DFT results

| Crystal | Space group | System | Method | Remark | Result | expt. |
|---|---|---|---|---|---|---|
| Ba2CeAlS5 | #36 | - | r2SCAN+rVV10 | - | energy above hull (E_hull) 37 meV per atom; energy of cohesion 5.26 eV atom⁻¹; ρ_calc 4.13 g/cm³ | - |
| Sc5Se6 | #12 | - | r2SCAN meta-GGA | - | second-order elastic constant C11 133 GPa; second-order elastic constant C12 34.0 GPa; second-order elastic constant C13 47.0 GPa; second-order elastic constant C22 135 GPa; second-order elastic constant C23 47.0 GPa; second-order elastic constant C33 121 GPa | - |
| P63/mmc Re(10-10) on I4/mmm Pr2O2Te(103) | - | - | r2SCAN+rVV10 with HSE06 band edges | this method failed a lab check: a barrier's change between two metals on one substrate; 4f levels left out | n-type SBH 0.881 eV; p-type SBH 1.37 eV | - |
| Hf3Ni20B6 | #225 | - | r2SCAN meta-GGA | - | second-order elastic constant C11 374 GPa; second-order elastic constant C12 178 GPa; second-order elastic constant C44 93.9 GPa | - |
| amorphous Ge75Nb18Bi7 oxide | - | - | r2SCAN+rVV10 | a learned potential made the glass; the cells have voids | electronic contribution to the dielectric constant 3.02; ε_static 7.90 | - |
| Cr2V2OF6 | #227 | - | r2SCAN+U | - | principal component of the electric field gradient at the fluorine site -2.37 ×10²¹ V/m²; asymmetry parameter of the electric field gradient at F 0.57 | - |
| La2Rh4PdSb3 | #115 | - | r2SCAN meta-GGA | - | lanthanum 5d density of states at the Fermi energy per eV per lanthanum atom 0.55; lanthanum 4f density of states at the Fermi energy per eV per lanthanum atom 0.079; rhodium 4d density of states at the Fermi energy per eV per rhodium atom 0.49; palladium 4d density of states at the Fermi energy per eV per palladium atom 0.53; antimony 5s density of states at the Fermi energy per eV per antimony atom 0.019; antimony 5p density of states at the Fermi energy per eV per antimony atom 0.41 | - |
| CaO | - | - | TPSSh | - | calculated electronic band gap 4.70 eV | band gap 6.9 eV (rocksalt) |
| hexagonal VSi2 | - | +1% biaxial strain in the (11-20) plane | MACE-MPA-0 (machine-learned potential) | - | strain energy 3.882 meV per atom; mean in-plane stress σ∥ (positive = tensile) 4.802 GPa | - |
| LiAgGa2Te4 | #82 | - | DD-RSH-CAM with spin-orbit coupling | - | calculated energy by which the lowest direct gap exceeds the band gap with the DD-RSH-CAM functional 0.00 eV | - |
| C6H12O2 | #2 | - | HSE06 hybrid DFT | - | calculated electronic band gap 7.12 eV | - |
| ordered AuInTe0.5Se1.5 | #5 | - | r2SCAN meta-GGA | without LO-TO splitting | top zone-centre optical mode 223 cm^-1 | - |
| Ba3Mn2RuO9 | R3m | 99Ru Mössbauer spectrum | r2SCAN meta-GGA | - | Ru Mössbauer shift δ (w.r.t. Ru metal) -0.26 mm/s; signed quadrupole coupling constant (QCC) of Ru 1.33 mm/s; principal component of the electric field gradient at the ruthenium site 17.1 ×10²¹ V/m²; asymmetry parameter of the electric field gradient at Ru 0.28 | - |
| V3S(110)/Ga(001) interface | - | - | r2SCAN+rVV10 | - | W_sep 2.52 J m-2; smallest cross-interface atomic separation 2.51 Å; CPD -0.133 eV | - |
| Y5Al2 | #72 | - | r2SCAN meta-GGA | - | density of states at the Fermi energy 0.82 per eV per atom | - |
| TiTaC | #156 | - | r2SCAN meta-GGA | - | Re(ε) at 633 nm 7.7; imaginary part of the relative permittivity at 633 nm 19 | - |
| HfPdGa2 | Pnma | - | PET-MAD-S 1.6 (machine-learned potential) | - | volume per atom 16.3 A^3/atom | - |
| ordered Mg0.25Hg0.75S0.25Se0.5Te0.25 | #8 | +2.4% biaxial strain in the (100) plane | HSE06 hybrid DFT | - | calculated electronic band gap 0.65 eV | - |
| FrTlMnCl4 | P21/m | - | r2SCAN+U+rVV10 | - | Curie–Weiss θ -4.3 K | - |
| Cs3PbF6 | #14 | - | r2SCAN meta-GGA | - | average QTAIM atomic volume of Cs 37.3 Å3; average QTAIM atomic volume of Pb 17.3 Å3; average QTAIM atomic volume of F 18.6 Å3 | - |
| K3TcH8 | I-42m | - | r2SCAN meta-GGA | - | energy spacing of the two uppermost valence bands 2.33 eV | - |
| Ti2MnPt | #123 | - | r2SCAN meta-GGA | - | N(EF) with SOC 0.56 per eV per atom; cohesive energy including spin-orbit coupling 5.02 eV atom⁻¹ | - |
| alpha-Al2O3 | R-3c | Mg on Al's site next to a vacancy of O | HSE06 hybrid DFT | - | defect magnetic moment μ in the q = +1 state 0 μB; defect magnetic moment μ in the q = 0 state 1 μB; defect magnetic moment μ in the q = -1 state 0 μB | - |
| Ba2AgZn4Ge3 | #115 | - | r2SCAN meta-GGA | metallic, and in good metals electrons carry most of the heat | B/G 2.14; longitudinal elastic wave velocity (vl) 3.83 km/s; vt 2.06 km/s; Debye sound velocity vD 2.29 km/s; Debye temp. 245 K; minimum phonon thermal conductivity 0.57 W/m-K | - |
| SrLaFe2O6 | #11 | - | r2SCAN+U | - | density of states at the Fermi energy 0.13 per eV per atom | - |
| AgCo4Ni3 | P3m1 | -0.75% biaxial strain in the (0001) plane | HSE06 hybrid DFT | doubtful: the run may have ended in a false, metastable or unconverged electronic or spin state | DOS within ~0.2 eV of EF 0.251 states/eV per atom; spin polarization near EF -17.19 %; maximum site-projected spin moment 2.152 μB | - |
| Sr2Co5B4 | #69 | - | r2SCAN meta-GGA | - | strontium 4d density of states at the Fermi energy per eV per strontium atom 0.19; cobalt 3d density of states at the Fermi energy per eV per cobalt atom 0.61; boron 2p density of states at the Fermi energy per eV per boron atom 0.28 | - |
| tugtupite (Na4BeAlSi4O12Cl) | - | hole transport | HSE06 with spin–orbit coupling | The holes are so heavy that they may hop rather than move in bands, which the calculation assumes | S at carrier concentration 1e+18 cm⁻³ and T = 600 K 814 μV/K; S at carrier concentration 1e+19 cm⁻³ and T = 600 K 616 μV/K; S at carrier concentration 1e+20 cm⁻³ and T = 600 K 417 μV/K; S at carrier concentration 1e+21 cm⁻³ and T = 600 K 215 μV/K | - |
| SrMnCoP2 | #119 | - | r2SCAN meta-GGA | - | average QTAIM atomic volume of Sr 18.5 Å3; average QTAIM atomic volume of Mn 11.3 Å3; average QTAIM atomic volume of Co 12.7 Å3; average QTAIM atomic volume of P 23.1 Å3 | - |
| MoRu2Si | #123 | - | PET-OMAD-S (machine-learned potential) | - | volume per atom 13.3 A^3/atom | - |
| KMgRuCl6 | #149 | - | r2SCAN+rVV10 | - | principal component of the electric field gradient at the potassium site -1.33 ×10²¹ V/m²; asymmetry parameter of the electric field gradient at K 0.02; magnitude of CQ(K) 1.94 MHz; highest K NQR frequency 0.968 MHz; principal component of the electric field gradient at the magnesium site 0.23 ×10²¹ V/m²; asymmetry parameter of the electric field gradient at Mg 0.55 | - |
| ordered Hf0.25Ti0.75In | #51 | - | r2SCAN meta-GGA | - | calculated energy gap including spin-orbit interaction 0.00 eV | - |